| compound | space group | method | result |
|---|---|---|---|
| VFe₃Ir₁₂ | P4/mmm, #123 | r2SCAN meta-GGA | unit cell volume 220.8 Å³; number of formula units Z 1; volume per atom 13.80 Å³ |
| Cu₃AgZn₄ | I4/mmm, #139 | r2SCAN meta-GGA | unit cell volume (Z = 2) 212.0 Å³ |
| Cu2BeSiTe4 | I-42m | r²SCAN+rVV10 | unit cell volume (Z = 2) 396.3 Å³; volume per atom 24.77 Å³ |
| beta-Si3N4 | P63/m | MACE-MPA-0+D3(BJ) (machine-learned potential) | unit cell volume 145.7 Å³; number of atoms in the cell 14; volume per atom 10.41 Å³ |